* Cu4Zn2Sc2S7 [P3m1]: DFT (r2SCAN) magnetic moment per formula unit 0.00 μB
* InCdNi$_{4}$ [#216]: DFT (r2SCAN) net moment per formula unit 1.4 μB
* InAu$_{2}$Fe [#47]: PBEsol+SOC magnetic moment 0.00 μB/formula unit
* BiPb$_{2}$NaS$_{4}$ [#129]: r²SCAN+rVV10 total spin moment 0.00 μB/formula unit
* PbNa$_{2}$ [#63]: DFT (r2SCAN) magnetic moment per formula unit 0.00 μB
* OsNaCl$_{6}$ [#148]: r²SCAN+rVV10 magnetic moment per formula unit 0.00 μB
* Y3TaO7 [C2221]: r²SCANh M$_{tot}$ per f.u. 0.00 μ_B
* Mn$_{4}$ZrSc [#216]: DFT (r2SCAN) (remark: doubtful: the cells may be in different spin or electronic states, so their differences needn't come from the stated change; other calculations of this phase find no net moment) magnetic moment 10.80 μB per formula unit
* Al$_{3}$Co$_{2}$La [#63]: DFT (r2SCAN) total magnetic moment 0.00 μB/formula unit
* ZnSc$_{2}$S [#63]: DFT (r2SCAN) net magnetic moment 0.00 μB per formula unit
* Y5Ga2Sb [I4/mcm]: DFT (r2SCAN) M$_{tot}$ 0.00 μB per formula unit
* BeCdSiSe$_{4}$ [#82]: DFT (r2SCAN) total spin moment per formula unit 0.00 μB
* SrFeSn3 [Fmm2]: DFT (PBEsol) (remark: another spin order may be lower) M$_{tot}$ per f.u. 1.21 μ_B
* Bi4Mn6O19 [I23]: SCAN total magnetic moment 16.00 μB/formula unit
* PtZnSbO$_{6}$ [#163]: DFT (r2SCAN) magnetic moment 1.00 μB/formula unit
* MnGeTeO$_{6}$ [#149]: r²SCAN+U+rVV10 net moment 0.00 μB/formula unit
* Ta$_{3}$HfTe$_{6}$ [#8]: optB86b-vdW total magnetic moment 0.00 μB per formula unit
* NiCoCl$_{6}$ [#160]: rev-vdW-DF2 (remark: another spin order may be lower) net moment per formula unit 1.00 μB
* rhombohedral LaFeO3 [R-3c]: HSE12 (remark: other calculations of this phase find no net moment) total magnetic moment 5.0 μB per formula unit
* PbZn8Be23Te32 [P-42m]: DFT (r2SCAN) total spin moment 0.00 μB per formula unit
* Sc$_{2}$Cl$_{3}$ [#12]: r²SCAN+rVV10 total spin moment per formula unit 0.00 μB
* TiVS3 [P21/m]: DFT (r2SCAN) magnetic moment per formula unit 0.00 μB
* La2CuPtO6 [P21/c]: r²SCAN+U magnetic moment 1.0 μB per formula unit
* MgAg$_{2}$GeTe$_{4}$ [#121]: hybrid DFT (HSE06) magnetic moment 0.00 μB per formula unit
* Heusler MnNi$_{2}$Ge: AM05 total spin moment 3.92 μB per formula unit
* Cu$_{3}$RbP [#129]: r²SCAN+rVV10 magnetic moment 0.00 μB per formula unit
* AlFe$_{2}$Ti [#123]: DFT-LDA magnetic moment 0.00 μB per formula unit
* OsRa$_{2}$O$_{6}$ [#225]: DFT (r2SCAN) net magnetic moment 0.00 μB per formula unit
* AlP [P42/mnm]: r²SCAN+rVV10 total magnetic moment per formula unit 0.00 μB
* VHfSi [#216]: r²SCAN+rVV10 (remark: another spin order may be lower) magnetic moment 4.85 μB per formula unit
* TaSrTlO$_{4}$ [#63]: hybrid DFT (HSE06) total magnetic moment 0.00 μB/formula unit
* VTiS$_{4}$ [#10]: DFT-LDA net moment 0.44 μB/formula unit